Computed values

formula & space group & system & method & result \\
\hline
Au5Zn6Ga & Cmmm & - & r2SCAN meta-GGA & N(EF) including spin-orbit coupling 0.22 per eV per atom \\
Ba4Pd3Ga & Pmm2 & - & r2SCAN meta-GGA & abs. cross section per particle volume (small sphere in water, 400–700 nm) 22 μm²/μm³; abs. cross section per particle volume (small sphere in water, 700–1350 nm) 8.0 μm²/μm³ \\
RbAsCl2F2 & C2 & - & HSE06 hybrid DFT & computed bandgap 5.44 eV \\
Ta6W & C2/m & +3% biaxial strain in the (010) plane & EAM (force field) & strain-induced change in total energy 25.03 meV/atom; direction-averaged in-plane stress σip (positive for tension) 7.560 GPa \\
Li2CdSiSeTe3 & Cm & - & r2SCAN meta-GGA & lowest q = 0 optical phonon frequency ν_opt (minus sign if imaginary) 45.35 cm-1 \\
NiPtGe2 & P21/m & - & r2SCAN meta-GGA & N(EF) including spin-orbit coupling 0.38 per eV per atom \\
Sc3BiN & Pm-3m & - & DFT (PBEsol) & bulk modulus K 109 GPa \\
BaRh5Si3 & Cmcm & - & r2SCAN meta-GGA & Rh–Si nearest-neighbor distance 2.33 Å; Ba–Si nearest-neighbor distance 3.41 Å \\
Sc3HfCu2 & P4mm & - & r2SCAN meta-GGA & cell volume per atom 19.3 Å3/atom \\
LiUCl6 & C2 & - & r²SCAN+rVV10 & abs(m_spin) on U (SOC) 1.00 μB; net spin magnetic moment including spin–orbit interaction 0.93 μB per formula unit \\
Na2Cr2TiTe6 & C2/m & - & r²SCAN+rVV10 & magnetization M 0.55 μB/atom \\
RuSn2 & I4/mcm & manganese substitutional on tin, 1 in every 16 substituted & r2SCAN meta-GGA & DOS within ~0.4 eV of EF 0.614 states/eV per atom; spin polarization P close to the Fermi level 4.96 %; net μ_spin per cell 3.62 μB; maximum spin magnetic moment on a single atom 4.192 μB \\
Ca2Al3Ge & R-3m & - & r2SCAN meta-GGA & width of the energy range where the principal components of Re ε differ in sign 0.00 eV; mean ε2 over 800–2500 nm (interband only, no Drude term) 39 \\
FeVS2 & C2/c & - & r²SCAN+rVV10 & crystal density 4.63 g/cm^3; energy above the convex hull of competing phases 48 meV/atom; cohesive energy 4.90 eV atom⁻¹ \\
CeCoOs & Imma & - & r2SCAN meta-GGA & on-site magnetic moment m_Ce -0.60 μB; on-site magnetic moment m_Co 1.49 μB; on-site magnetic moment m_Os 0.20 μB \\
HgTiVI6 & P312 & - & r²SCAN+U+rVV10 & formation energy from the elements -0.59 eV atom⁻¹ \\